DFT results

According to r2SCAN+rVV10, TlBiKrO2 (Cmcm) has a unit cell volume of 538.4 Å³ and a number of formula units Z of 4.
At the DFT-PBEsol level, Sn3PbSe4 (Pm-3m, no. 221) shows a unit cell volume (Z = 1) of 215.6 Å³.
According to DFT-r2SCAN, ZrRhIrCu (Pmmm, no. 47) has a unit cell volume of 59.60 Å³ and a number of atoms in the cell of 4.
According to SOGGA11, Zr3TiFe4H4 (Fmm2, no. 42) has a unit cell volume (48 atoms) of 546.6 Å³.
According to PET-OMat-S (machine-learned potential), LuSc3Ge4 (Cm, no. 8) has a unit cell volume of 318.6 Å³, a number of formula units Z of 2 and a volume per atom of 19.91 Å³.
According to PET-MAD-S 1.6 (machine-learned potential), YGaN2 (P3m1) has a unit cell volume of 59.44 Å³, a number of formula units Z of 1 and a volume per atom of 14.86 Å³.
According to DFT-r2SCAN, CaAu3In3 (Pmmn, no. 59) has a unit cell volume (14 atoms) of 320.2 Å³.
According to DFT-r2SCAN, Th3Ni8Ge8 (I4/mmm, no. 139) has a unit cell volume (Z = 2) of 601.5 Å³.
According to DFT-r2SCAN, ZrTiCr4 (P-3m1, no. 164) has a unit cell volume of 173.3 Å³, a number of formula units Z of 2 and a volume per atom of 14.44 Å³.
At the vdW-DF2 level, TiBiO3 (R-3c) shows a unit cell volume (hexagonal axes) of 392.2 Å³ and a number of formula units Z of 6.
According to r2SCAN+rVV10, C2H8N4O6Zn (P-1, no. 2) has a unit cell volume of 383.5 Å³ and a number of atoms in the cell of 42.
According to DFT-r2SCAN, RbYbBr3 (Pnma, no. 62) has a unit cell volume (20 atoms) of 702.0 Å³.
At the DFT-r2SCAN level, luzonite Ga3AlAs4 (P-43m) shows a unit cell volume of 182.3 Å³, a number of atoms in the cell of 8 and a volume per atom of 22.79 Å³.
At the r2SCANh level, Sr2(VO)3(SeO3)5 (Pnma, no. 62) shows a unit cell volume of 1620 Å³ and a number of atoms in the cell of 112.
At the PET-MAD-S 1.6 (machine-learned potential) level, CdGa2Se2Te2 (C2, no. 5) shows a unit cell volume (Z = 2) of 411.3 Å³ and a volume per atom of 29.38 Å³.
According to MACE-MPA-0 (machine-learned potential), InGaSe3 (P63/mmc, no. 194) has a unit cell volume of 255.9 Å³, a number of formula units Z of 2 and a volume per atom of 25.59 Å³.
According to PET-OMat-S (machine-learned potential), ordered Sn1.5Ge0.5C (P3m1, no. 156) has a unit cell volume of 121.7 Å³ and a number of atoms in the cell of 6.
At the MACE-MPA-0 (machine-learned potential) level, MnPtAgAl (F-43m, no. 216) shows a unit cell volume of 246.3 Å³ and a number of atoms in the cell of 16.
At the DFT-r2SCAN level, BaNiZrS3 (Cmcm) shows a unit cell volume (24 atoms) of 496.3 Å³.
At the r2SCAN+SOC level, AgAl8 (I4/mmm, no. 139) shows a unit cell volume (18 atoms) of 290.2 Å³ and a volume per atom of 16.12 Å³.
At the DFT-r2SCAN level, Ba2MoO5 (P21/c) shows a unit cell volume (Z = 4) of 629.8 Å³.
At the DFT-r2SCAN level, Sc5InSi2 (I4/mcm) shows a unit cell volume of 674.6 Å³ and a number of atoms in the cell of 32.
At the PET-OMAD-S+D3(BJ) (machine-learned potential) level, InGa3O6 (R3, no. 146) shows a unit cell volume (hexagonal axes) of 307.9 Å³ and a number of formula units Z of 3.
At the PET-OMat-S (machine-learned potential) level, HfNiSi3 (Cmmm, no. 65) shows a unit cell volume (20 atoms) of 297.7 Å³.
According to rev-vdW-DF2, Cu2ZnSnSe2S2 (Cmm2, no. 35) has a unit cell volume (16 atoms) of 348.0 Å³.
According to MACE-MPA-0 (machine-learned potential), CaMg4Y (F-43m, no. 216) has a unit cell volume (Z = 4) of 650.3 Å³.
According to DFT-r2SCAN, ordered Hf0.5Ti0.5Si (Pmn21, no. 31) has a unit cell volume (8 atoms) of 126.7 Å³.
According to DFT-r2SCAN, Sr3Zn2Sn4 (C2/m, no. 12) has a unit cell volume (18 atoms) of 510.8 Å³.
At the rVV10 level, C6H3I2NO3 (P-1, no. 2) shows a unit cell volume (Z = 2) of 424.2 Å³ and a volume per atom of 14.14 Å³.
According to DFT-r2SCAN, MoCoGa (F-43m, no. 216) has a unit cell volume (Z = 4) of 173.9 Å³.
According to PET-OMat-S (machine-learned potential), RbVOBr3Cl (P1, no. 1) (remark: doubtful: it relaxed to a cell whose proportions differ from the given one's by over 8%) has a unit cell volume (7 atoms) of 232.5 Å³ and a volume per atom of 33.21 Å³.
According to PET-OMat-S (machine-learned potential), Sn2Pb3Se3Te2 (R-3m, no. 166) has a unit cell volume (hexagonal axes, Z = 3) of 935.2 Å³.